ZrAg2Zn3 in P4/mmm was studied in DFT (r2SCAN), where its real permittivity ε′ at 633 nm equals -12 and its optical dielectric constant (imaginary part, 633 nm) equals 10. CaAg5In in I-4m2 was studied in DFT (r2SCAN), where its 400–700 nm absorption cross section per volume of a sphere in water in the small-particle limit equals 28 μm²/μm³ and its 700–1350 nm absorption cross section per volume of a sphere in water in the small-particle limit equals 2.5 μm²/μm³. Within DFT (r2SCAN), Al$_{6}$Ge in #148 is found to have an E$_{f}$ of 0.09 eV/atom. Within hybrid DFT (HSE06), Cl$_{4}$I$_{2}$KNa in #2 is found to have a calculated band-gap energy of 3.02 eV. the 6H-SiC(0001)/Ti$_{5}$Sn$_{3}$ interface was studied in DFT (r2SCAN), where its interface energy equals 1.61 J m⁻². Within DFT (r2SCAN), Ca$_{2}$GaRh$_{3}$Si$_{4}$ in #115 is found to have an unscreened Drude ħω_p of 4.69 eV, a minimum unscreened plasma energy over polarizations of 2.89 eV, a lowest-energy plasmon of 17.05 eV, a localized surface plasmon resonance quality factor −ε$_{1}$/ε$_{2}$ at 633 nm of 0.83, an absorptance averaged over the solar spectrum in the opaque limit of 35 % and a T$_{lum}$ (film thickness 10 nm) of 42 %. Within DFT (r2SCAN), H$_{5}$Li$_{4}$Rh in #139 is found to have a (ρλ)_max (worst transport axis) of 19.6 ×10⁻¹⁶ Ω m². the Ga$_{8}$NiSc$_{2}$(101) surface in #123 (spin polarisation off) was studied in DFT (r2SCAN), where its surface formation energy equals 1.14 J m⁻².